DFT results

Task: estimate the r²SCAN result for tetragonal In5MnCa (P4/mmm, tetragonal).
Answer: μ_Ca -0.03 μB and μ_Mn 3.82 μB

Task: estimate the r2SCAN+U result for cubic Cs2PuCl6 (cesium hexachloroplutonate(IV)) (Fm-3m, cubic).
Answer: μ_Pu 3.86 μB

Q: What does r²SCAN give for orthorhombic WNpCsO6 (Imma, orthorhombic)?
A: The μ_Np is 1.77 μB.

Q: What does r²SCAN give for orthorhombic GaYLa2 (Cmcm, orthorhombic)?
A: The μ_La is 0.12 μB.

Q: What does r²SCAN give for monoclinic PuSrBaN3 (C2/c, monoclinic)?
A: The μ_Pu is 2.89 μB.

Task: estimate the r²SCAN result for tetragonal CoMnCr2 (P4mm, tetragonal).
Answer: μ_Mn 3.35 μB and μ_Co 1.36 μB

Task: estimate the r2SCAN+U+rVV10 result for trigonal Ti3TeCl7 (P3m1, trigonal).
Answer: μ_Ti 0.85 μB and μ_Te -0.07 μB

Task: estimate the r²SCAN result for tetragonal Pt4NiCo4 (I4/mmm, tetragonal).
Answer: μ_Co 2.13 μB, μ_Ni 0.87 μB and μ_Pt 0.37 μB

Task: estimate the r²SCAN result for Y4Si2C (C2/m).
Answer: μ_C -0.03 μB

Q: What does r²SCAN give for La4FeAu (C2/c)?
A: The μ_Fe is 2.33 μB.